CuCoLa2O6 (R-3) by PBEsol+DMFT => highest long-lived on-site d-electron moment in the paramagnetic (PM) phase 1.059 μ_B, max. instantaneous d moment 1.571 μ_B
Ba12PdPt5 (C2/m) by r2SCAN+rVV10 => Drude plasma energy ħΩ_p 2.31 eV, root-mean-square Fermi velocity 4.43 ×10⁵ m/s, ρ0λ product 41.9 ×10⁻¹⁶ Ω m², smallest intraband plasma frequency 2.28 eV, maximum plasma energy ħω_p 2.34 eV, ρ × λ (best axis) 39.1 ×10⁻¹⁶ Ω m²
double perovskite WCoCa2O6 by r2SCAN+U => bulk-to-shear modulus ratio 2.17, longitudinal speed of sound 6.49 km s⁻¹, transverse wave speed cT 3.47 km s⁻¹, average elastic wave velocity vm 3.87 km s⁻¹, Debye characteristic temperature 509 K, κL,min 1.5 W/m-K
MnP5O15 (P2_1/m) by r2SCAN+U+rVV10 => electron DOS effective mass 22 m_0, effective density of states for electrons at T = 300 K 2.6e+21 per cm³, energy of the next same-spin conduction band above the lowest conduction band 0.00 eV, energy offset to the CBM of the other spin channel 0.41 eV, effective mass (holes) 27 m_0, in-plane mh* 25 m_0
Eu2Sr2BaCl10 (I4/mmm) by r2SCAN+rVV10 => E_hull 23 meV/atom, cohesive energy 4.49 eV atom⁻¹, mass per unit volume 3.76 g/cm³
ScPdPt2 (P4/mmm) by r²SCAN => reflectivity (450 nm) 62 %, reflectivity (550 nm) 64 %, reflectivity (633 nm) 56 %, reflectivity (650 nm) 55 %
Ga2PdY5 (Pbam) by r²SCAN => resistivity × MFP, worst axis 71.6 ×10⁻¹⁶ Ω m²
Cu2PSe4 (I-42m) by r²SCAN => Tc (μ* = 0.10) 2.0 K, Tc (μ* = 0.16) 0.71 K
MgAl3Ge3 (R-3) by r²SCAN => Al–Ge nearest-neighbor distance 2.51 Å, Mg–Ge nearest-neighbor distance 2.84 Å
ZnTe (F-43m), As on Te's site, in the growth that favours it most by r2SCAN+rVV10 with HSE06 band edges => formation energy ΔEf with the Fermi level at the center of the bandgap -0.16 eV
C10H10O2 (P-1) by r2SCAN+rVV10 => C11 28.2 GPa, C12 5.0 GPa, C13 22.6 GPa, C22 18.8 GPa, C23 3.9 GPa, C33 50.1 GPa
GaCo2Sr (R-3m) by r²SCAN => net magnetization 0.00 μB/atom
Sc3TaAl8 (R3m) by r²SCAN => shortest Al–Al bond length 2.60 Å, Sc–Al nearest-neighbor distance 3.03 Å, Ta–Al nearest-neighbor distance 3.05 Å
SbO2At (Cmcm) by r2SCAN+D3(BJ) => lowest zone-centre optic mode frequency (negative when imaginary) -32.22 cm⁻¹
InHf4GeN2 (P-6m2) by r²SCAN => Hf–N nearest-neighbor distance 2.24 Å, Hf–Ge nearest-neighbor distance 2.81 Å, Hf–In nearest-neighbor distance 3.08 Å
PbTlHgAs (P3m1) by HSE06 => calculated band gap 0.00 eV